ordered Al0.125Ga0.875N [P3m1, trigonal] by PBEsol -> theoretical band gap 2.1 eV
SrY0.75In1.25O4 [Pnma, orthorhombic], random-alloy phase by HSE06 -> theoretical band gap 4.2 eV
KPN2 [I-42d] by HSE06 -> theoretical band gap 5.3 eV
Pd8SbSe2 [C2/m, monoclinic], (100) facet, 7.0 Å film by r2SCAN -> theoretical band gap 0.0 eV
CaSn3 [Pm-3m, cubic] by LDA -> theoretical band gap 0.0 eV
CaLaCo4As4 [P4/mmm] by HSE06 -> theoretical band gap 0.0 eV
NaLa2USe6 [R3, rhombohedral] by HSE06 -> theoretical band gap 2.3 eV
Cd2Zn2S3Te [R3m, rhombohedral], -3% biaxial strain in the (0001) plane by HISS+SOC -> theoretical band gap 0.3 eV
Ni2Pd2Cu [Cmmm, orthorhombic] by r2SCAN -> theoretical band gap 0.0 eV
Cs2Al2Sb2O7 [P-3m1, trigonal] by HSE06 -> theoretical band gap 4.7 eV
ScNi4Zn [F-43m, cubic], +1.5% biaxial strain in the (001) plane, other dimensions held by HISS -> theoretical band gap 0.0 eV
decane (C10H22) [P-1, triclinic], at 1 GPa by CAM-B3LYP -> theoretical band gap 11.4 eV
CdGeP1.5As0.5 [I-42d, tetragonal], random-alloy phase by HSE06 -> theoretical band gap 1.4 eV
Cu2CoSnS4 [I-42m], on the r2SCAN structure by G0W0 from r2SCAN with spin-orbit coupling -> theoretical band gap 1.0 eV
LaScAl2O6 [P4/mmm, tetragonal], +1.5% shear strain between [100] and [001] by r2SCAN -> theoretical band gap 2.4 eV
lanthanum(III) oxide (La2O3) [R-3c, rhombohedral] by DD-RSH-CAM -> theoretical band gap 6.3 eV [measured: La2O3 (P-3m1): band gap = 5.4 eV]
Mg2MnSbO6 [P21/m, monoclinic] by HSE06 -> theoretical band gap 2.5 eV
CF4 [Fdd2] by rev-vdW-DF2 -> theoretical band gap 9.1 eV
Zn2InTaO6 [R3] by HSE06 -> theoretical band gap 4.6 eV
zirconium tungsten molybdate (ZrWMoO8) [R3, rhombohedral] by HSE06 -> theoretical band gap 4.4 eV
HfCrRuGa [F-43m, cubic] by HSE06 -> theoretical band gap 0.2 eV
Na2NpCl6 [P42/mnm, tetragonal] by r2SCAN+rVV10 -> theoretical band gap 1.8 eV
AgSnGaF6 [P3, trigonal], +1.5% biaxial strain in the (0001) plane by DD-RSH-CAM -> theoretical band gap 6.7 eV
Na2InPuI6 [R3, rhombohedral] by HSE06 -> theoretical band gap 2.1 eV